First-principles data

According to DFT-r2SCAN, Sc5Ni2Ir (I4/mcm) has an imaginary part of the interband dielectric function at 3 eV of 16 and an imaginary part of the interband dielectric function at 5 eV of 7.0.
At the r²SCAN+rVV10 level, Nb substituting for W (next to 5 S and 1 Te) in a sheet of W2S3Te (1 in 12) (remark: doubtful) shows a workfunction of 5.92 eV.
At the PBEsol+DMFT level, AgCu2S2O10 (C2/m) (at 7.5 GPa) shows a max. long-lived d moment (PM state) of 0.913 μB and a highest instantaneous on-site magnetic moment of the d electrons of 0.994 μB.
According to DFT-r2SCAN, Ni4Rh (I4/m) has an elastic modulus c16 of -32.8 GPa.
According to DFT-r2SCAN, AgMg2Nb2O8 (P-1) has an elastic modulus c24 of -13.6 GPa, an elastic modulus c25 of 1.4 GPa, an elastic modulus c26 of 8.1 GPa, an elastic modulus c34 of -19.4 GPa, an elastic modulus c35 of 21.0 GPa and an elastic modulus c36 of 7.9 GPa.
According to SevenNet-0 (machine-learned potential), Hf4PtCu (P4/mmm) has a softest optical mode frequency at q = 0 (negative if unstable) of 49.80 cm⁻¹.
At the DFT-r2SCAN level, SiP2O7 (P6_3/m) shows an electron band mass of 0.53 m_e.
According to DFT-r2SCAN, YMgPd4Ga2 (P4/mmm) has an orbital-resolved DOS at EF for Y 4d (eV⁻¹ per Y atom) of 0.55, an orbital-resolved DOS at EF for Pd 4d (eV⁻¹ per Pd atom) of 0.27, an orbital-resolved DOS at EF for Ga 4s (eV⁻¹ per Ga atom) of 0.075 and an orbital-resolved DOS at EF for Ga 4p (eV⁻¹ per Ga atom) of 0.65.
At the r²SCAN+rVV10 level, C14H15Br2NO (P-1) shows an average atomic basin volume of carbon from Bader analysis of 8.9 Å³, an average atomic basin volume of hydrogen from Bader analysis of 6.4 Å³, an average atomic basin volume of oxygen from Bader analysis of 18.3 Å³, an average atomic basin volume of nitrogen from Bader analysis of 10.2 Å³ and an average atomic basin volume of bromine from Bader analysis of 34.6 Å³.
At the evGW@r²SCAN level, Zr4Pt4SnGeSi2 (Pm) (+2.4% uniaxial strain along [001], other dimensions held) shows a calculated E_gap of 1.43 eV.
At the DFT-r2SCAN level, MgSeF6 (P2_1/c) shows a shortest Se–F bond length of 1.94 Å and a shortest Mg–F bond length of 1.99 Å.
At the DFT-r2SCAN level, Ba5Ag4In (P4/mmm) shows an imaginary part of the interband dielectric function at 3 eV of 6.8 and an imaginary part of the interband dielectric function at 5 eV of 4.5.
At the GW (G₀W₀@HSE06) level, MgPbSn2Te4 (P2/m) shows a calculated E_gap of 0.26 eV.
According to r²SCAN+rVV10, AuGaBrCl3 (P1) has a V/N of 28.3 Å³/atom.
At the r²SCAN+U level, β-VO(SO4) (Pnma) (at 300 K) shows a cubic force at classical thermal amplitudes (% of harmonic) of 13.
According to DFT-PBEsol, La4Ga2Pb3Ge3 (C2) has a formation energy per atom of -0.55 eV per atom.
According to DFT-r2SCAN, LiBaHoS3 (Cmcm) (remark: 4f levels left out) has a calculated E_gap of 2.21 eV.
At the DFT-HSE06 level, Sc6Zr3SO2 (C2/m) shows a B0 of 96 GPa.
At the r²SCAN shifted to the HSE06 gap level, Ag2TeO5 (Cc) shows a refractive index n (λ → ∞) of 2.96, a high-frequency dielectric constant of 8.74, an index of refraction n for 589 nm light of 2.29, a zero-frequency electronic birefringence Δn(0) of 1.112, an optical anisotropy Δn (589 nm) of 1.131 and a direct absorption edge (α = 1 μm⁻¹) of 1.30 eV.
According to DFT-r2SCAN, Dy2Ir3Ge5 (Ibam) has a number of 4p electrons per germanium atom in filled states of 2.8 and a DOS-weighted average of E − EF over occupied Ge 4p states of -4.08 eV.
According to DFT-r2SCAN, La2SiO5 (C2/c) has a B0 of 73 GPa.
At the r²SCAN+U level, CaMnSnO4 (Imma) shows a hydrostatic pressure coefficient of the energy gap of -1.9 meV/GPa, a calculated derivative of the band gap with respect to ln V of 0.25 eV, a calculated direct-gap volume deformation potential aV of 0.25 eV, a logarithmic volume derivative of the magnetic moment of 0.07 and a bulk modulus B of 129 GPa.
According to r²SCAN+U, Rb2UIBr5 (Cm) has a shortest U–Br bond length of 2.78 Å, a shortest U–I bond length of 3.04 Å and a shortest Rb–Br bond length of 3.54 Å.
At the DFT-r2SCAN level, Pd4Ag4Au5 (I4/m) shows an average interband dielectric loss factor ε″ over the 800–2500 nm band of 35.
According to r²SCAN+U, Na5PuO5 (C2/m) has a distance to the convex hull of 0.0 meV/atom and a calculated density of 4.72 g cm⁻³.
At the r²SCAN and r²SCAN+rVV10 level, CdZn4Te4S (Imm2) (remark: signs depend on the cell's orientation) shows an ionic contribution to the Pockels coefficient r13 of 0.31 pm/V, an ionic contribution to the Pockels coefficient r51 of 0.23 pm/V, an ionic contribution to the Pockels coefficient r42 of -0.44 pm/V, an ionic contribution to the Pockels coefficient r23 of -0.19 pm/V and an ionic contribution to the Pockels coefficient r33 of 0.07 pm/V.
At the DFT-r2SCAN level, YBS3O12 (C2/c) shows a zz component of the Y electric-field-gradient tensor in its principal axis system of -7.17 ×10²¹ V/m², an EFG asymmetry (Y) of 0.97, a zz component of the B electric-field-gradient tensor in its principal axis system of 0.48 ×10²¹ V/m², an EFG asymmetry (B) of 0.66, a magnitude of the B quadrupole coupling constant of 0.471 MHz and a highest B NQR frequency of 0.252 MHz.
According to r²SCAN with spin–orbit coupling, Co2Ni9Ga (P4/mmm) has a cobalt orbital moment m_orb for S ∥ c of 0.081 μB and a mL(Co) with spins along the a direction of 0.084 μB.
At the DFT-r2SCAN level, CaIn5 (Immm) shows a formation energy per atom of -0.27 eV per atom.
At the DFT-r2SCAN level, MnPtZnGa (I-4m2) shows an orbital-resolved DOS at EF for Mn 3d (eV⁻¹ per Mn atom) of 0.42, an orbital-resolved DOS at EF for Pt 5d (eV⁻¹ per Pt atom) of 0.19, an orbital-resolved DOS at EF for Zn 3d (eV⁻¹ per Zn atom) of 0.008, an orbital-resolved DOS at EF for Ga 4s (eV⁻¹ per Ga atom) of 0.055 and an orbital-resolved DOS at EF for Ga 4p (eV⁻¹ per Ga atom) of 0.28.
At the DFT-r2SCAN level, Zr2MnFe (P4/mmm) shows a calculated density of 6.86 g cm⁻³.
At the DFT-r2SCAN level, LuH3 (P-3c1) shows a B0 of 90 GPa. When it is measured, the bulk modulus is 90 GPa (hexagonal (hcp metal sublattice), pressure derivative fixed at 4, equation of state fit).